formula  symmetry  functional  result
PuBrCl  P3m1  r²SCAN+rVV10  total magnetic moment per atom 2.00 Bohr magnetons per atom
IrRhLu2  Fm-3m  r2SCAN  lightness (L*) 81; redness (a*) -2; colour coordinate b* 34; C* value in CIELAB color space 34